Computed values

1. ScHfReIr₇ intermetallic in Amm2, No. 38: r2SCAN formation energy -0.62 eV per atom
2. Rb₂Au₃SiAs in R3m, No. 160: r2SCAN+rVV10 volume 27.7 Å³ per atom
3. copper chromium selenide (Cu₂CrSe₄) in P-42m, No. 111: r2SCAN+rVV10 density 5.27 g/cm³, energy above competing phases 144 meV/atom, cohesive energy 3.55 eV/atom
4. NH₄Cl in R3m, No. 160: PBE formation energy -0.61 eV per atom [experimental value: NH4Cl (cubic, Pm-3m): formation enthalpy = -315.4 kJ/mol, or -0.5448 eV/atom (293 K)]